Calculated properties

Q: What does PET-OMat-S+D3(BJ) (machine-learned potential) give for HfS$_2$ (R$\bar{3}$m)?
A: The cell volume (hexagonal axes) is 198.3 Å³ and the number of atoms in the cell is 9.

Task: estimate the r²SCAN+U+rVV10 result for LiVCl3 (P63/mmc).
Answer: unit cell volume (10 atoms) 289.1 Å³